Calculated properties

RbLiUBr$_6$ (P$\bar{3}$1c)
functional: r2SCAN+U
magnetic moment: 0.2 μB per atom

Tl$_2$CuNiCl$_6$ (I4/mmm)
functional: r2SCAN+U
magnetic moment: 0.1 μB per atom